BaCa2Pt [Cmcm]
functional: DFT (r2SCAN)
average Bader volume of Ba: 37.6 Å3
average Bader volume of Ca: 26.5 Å3
average Bader volume of Pt: 50.7 Å3

Na8HfP4 [Fd-3m]
functional: DFT (r2SCAN)
theoretical minimum direct band gap with spin-orbit coupling: 1.90 eV

LaTa4N6 [Cmcm, no. 63]
functional: DFT (r2SCAN)
number of electrons in occupied 2p states per N atom: 4.1
DOS-weighted average of E − EF over occupied N 2p states: -5.12 eV

Ru3Rh6Pt2 [P-1, no. 2]
functional: DFT (r2SCAN)
volume: 14 Å3/atom

orthorhombic Sb2S3, carriers: electrons
functional: HSE06 with spin-orbit coupling where it matters, at 300 K
conduction-band DOS effective mass from HSE06: 1.29 m₀

interface between trichromium silicide and silicon(001), with interfacial Al
functional: r²SCAN with HSE06 band edges
remark: this method failed its lab check
n-type Schottky barrier: 0.58 eV
p-type Schottky barrier: 0.54 eV

antiperovskite Sr3SnO [Pm-3m], at 300 K
functional: r²SCAN+rVV10
frequency at 50% cumulative lattice thermal conductivity: 63 cm⁻¹
frequency at 90% cumulative lattice thermal conductivity: 144 cm⁻¹

Zr4TcZn3 [Im-3m, no. 229]
functional: DFT (r2SCAN)
degree of current spin polarization (negative when minority-spin dominated): 0.00 %
lowest Drude plasma frequency in any crystal direction: 3.27 eV
largest principal value of the plasma frequency tensor: 3.27 eV
ρλ: 16.6 10⁻¹⁶ Ω m²
(ρλ)_min (best transport axis): 16.6 10⁻¹⁶ Ω m²
product of bulk resistivity and mean free path along the least favourable axis: 16.6 10⁻¹⁶ Ω m²

Pd3Ag2Au4 [C2/m, no. 12]
functional: DFT (r2SCAN)
imaginary part of the interband dielectric function at 3 eV: 10
imaginary part of the interband dielectric function at 5 eV: 4.7

Cs3Br2Cl [Immm, no. 71]
functional: r²SCAN+rVV10
effective mass of electrons: 0.40 m₀

β-PtO2, Sm dopant on a Pt site, at the chemical potentials of the host's decomposition phases
functional: r²SCAN with HSE06 band edges
defect formation energy of the 0 charge state for EF at the valence band edge: 3.98 eV
defect formation energy of the -1 charge state for EF at the valence band edge: 4.08 eV

Hf2TaNbC4 [P2/m, no. 10]
functional: hybrid DFT (HSE06)
formation energy per atom: -0.9 eV/atom

C6H4Br2O2S [Pc, no. 7]
functional: HSE06+D3(BJ)
effective mass of electrons: 0.97 m₀

CsHfI3 [P63/mmc, no. 194]
functional: hybrid DFT (HSE06)
density of states N(E) averaged over approximately EF ± 0.2 eV: 0.445 states/eV per atom

Fe2CoPd [I4/mmm, no. 139], using the Fe2CoNi cell parameters
functional: vdW-DF2
total magnetic moment per atom: 1.8 μB/atom

Li4WO5 (10-1) [P-1, no. 2]
functional: DFT (r2SCAN)
specific surface energy: 0.7 J/m²